Ba3Pd2Pt7 [R-3m]; r²SCAN; Pd-site Vzz: -7.30 ×10²¹ V/m²; asymmetry parameter of the electric field gradient at Pd: 0.00; abs(CQ) for Pd: 117 MHz; frequency of the uppermost Pd NQR line: 35.0 MHz
Pd-Pt-Cu compound Pd₂Pt₂Cu₅ [P-1]; r²SCAN; Pd-site Vzz: 1.61 ×10²¹ V/m²; asymmetry parameter of the electric field gradient at Pd: 0.48; abs(CQ) for Pd: 25.7 MHz; frequency of the uppermost Pd NQR line: 7.40 MHz
Ca-Ir-Cu-Sn compound Ca₂Ir₃CuSn₄ [P-4m2]; r²SCAN; average atomic basin volume of calcium from Bader analysis: 14.6 Å3; average atomic basin volume of iridium from Bader analysis: 28.0 Å3; average atomic basin volume of copper from Bader analysis: 16.7 Å3; average atomic basin volume of tin from Bader analysis: 21.3 Å3
Sn₃Pb₃Se₂Te₄ [Cm]; r²SCAN+rVV10 (remark: doubtful); electron effective mass m*: 0.13 m₀
GaMoF6 [R-3], at 600 K; r²SCAN+U; median mean free path of heat carriers: 14 nm; median vg of heat-carrying phonons: 3.5 km s⁻¹; median phonon lifetime (heat-carrying modes): 3.9 ps
InAl₄Sb₅ (indium aluminum antimonide) [Imm2], neutral indium vacancy, In-rich; r²SCAN+rVV10; energy of formation: 2.82 eV
BaYCuSeS2 [Cmcm]; r²SCAN shifted to the HSE06 gap; calculated absorption onset energy minus bandgap: 0.68 eV; photon energy at which the direct absorption coefficient reaches 10 μm⁻¹: 3.88 eV; coefficient of direct absorption for 589 nm light: 0.00 per μm; ideal solar conversion efficiency of a 0.5 micron thick PV cell without phonon-assisted absorption: 7.5 %
amorphous Sc0.8Zn0.2O1.4 on 4H-SiC; dielectric-dependent PBE0 (remark: a learned potential made the glass); calculated gate dielectric bandgap: 5.46 eV
CdHgS₂ (cadmium mercury sulfide) [P-4m2]; GGA-PBEsol; V/N: 25.2 Å^3/atom
CsRuP₄O₁₂ [P2₁]; r²SCAN; energy above the ground-state hull: 0.0 meV per atom; cohesive energy: 5.17 eV per atom; mass density: 3.51 g cm⁻³
CuMnS₄ (copper manganese sulfide) [P2₁/c]; r²SCAN; N_3d(EF) of Cu in states/(eV·Cu atom): 0.40; N_3d(EF) of Mn in states/(eV·Mn atom): 0.22; N_3p(EF) of S in states/(eV·S atom): 0.26
Sr₃CuZr₄(AsO₄)₈ [P1]; GGA-PBEsol; mass density: 4.23 g cm⁻³; energy above the convex hull of competing phases: 80 meV per atom
Co-Ni compound Co₃Ni [Pmmn]; r²SCAN; ⟨ε2^inter⟩ (800–2500 nm): 35
HfV2O7 [Pa-3]; r²SCAN; Hf-site Vzz: 0.89 ×10²¹ V/m²; asymmetry parameter of the electric field gradient at Hf: 0.00; abs(CQ) for Hf: 72.1 MHz; frequency of the uppermost Hf NQR line: 15.5 MHz; V-site Vzz: 2.49 ×10²¹ V/m²; asymmetry parameter of the electric field gradient at V: 0.00
MnTa4C2S4 [P2/m]; r²SCAN; N_3d(EF) of Mn in states/(eV·Mn atom): 0.21; N_5d(EF) of Ta in states/(eV·Ta atom): 0.48; N_2p(EF) of C in states/(eV·C atom): 0.055; N_3p(EF) of S in states/(eV·S atom): 0.11
Sn3Si2 [I41/amd]; AM05 (remark: doubtful: it includes the strain energy of another functional's geometry); enthalpy of formation: 0.15 eV per atom
BiAlO₃/Na₀.₅Ag₀.₅SbO₃ heterojunction, pseudomorphic on Na₀.₅Ag₀.₅SbO₃(001); a dielectric-dependent hybrid with spin–orbit coupling (remark: this method failed a lab check: barrier for electrons); Ec(Na₀.₅Ag₀.₅SbO₃) - Ec(BiAlO₃): -1.098 eV
Ra2YbSbO6 [Fm-3m]; r²SCAN; O-site Vzz: 8.05 ×10²¹ V/m²; asymmetry parameter of the electric field gradient at O: 0.04; abs(CQ) for O: 4.99 MHz; frequency of the uppermost O NQR line: 1.50 MHz
Na₃Bi₂ScO₆ (sodium bismuth scandium oxide) [C2/m]; r²SCAN with spin–orbit coupling; spin splitting of the valence band: 0.00 meV; VB spin-splitting coefficient α: 0.00 eV Å; conduction-band spin splitting Δc: 0.00 meV; conduction-band spin-splitting coefficient α: 0.00 eV Å
LaPt₂GaSi (lanthanum platinum gallium silicide) [P4/nmm]; r²SCAN, harmonic; min. optical phonon freq. at Γ (DFT-r2SCAN, neg. if imag.): 49 1/cm; r2SCAN frequency of the highest-lying Γ phonon before the LO-TO correction: 362 1/cm; DFT (r2SCAN) frequency of the lowest-lying period-doubling lattice mode (imaginary taken as negative): 8 1/cm; r²SCAN minimum phonon frequency (negative if imaginary, otherwise set to 0): -38 1/cm; highest r2SCAN phonon frequency: 362 1/cm
Zr-Co-Ni compound Zr₅Co₄Ni [P4/mmm]; r²SCAN; enthalpy of formation: -0.31 eV per atom
Ag2Ga2Se3S [C2], interstitial H; the study of a defect in DD-RSH-CAM (with r²SCAN's lattice and size correction); donor level below the CBM (DD-RSH-CAM): 0.28 eV; DD-RSH-CAM acceptor ionisation energy of the defect, measured from the valence band edge: 1.89 eV; depth of the deepest CTL from the closest band edge (DD-RSH-CAM functional): 0.28 eV; H⁺ interstitial formation energy for EF at the top of the valence band (DD-RSH-CAM, chemical potential set by H₂ gas): 0.17 eV
TlIn2PaSe4 [P2/m]; r²SCAN+rVV10; Tl 6s orbital occupancy per atom: 1.9; Tl 6s-band center vs. EF (occupied states): -5.22 eV; Tl 6p orbital occupancy per atom: 1.0; In 5s orbital occupancy per atom: 1.7; In 5s-band center vs. EF (occupied states): -4.08 eV; In 5p orbital occupancy per atom: 1.1
SiSn [P-6m2], -0.8% biaxial strain in the (0001) plane; r²SCAN; energy relative to the unstrained structure: 1.722 meV per atom; average in-plane stress (tensile positive): -1.298 GPa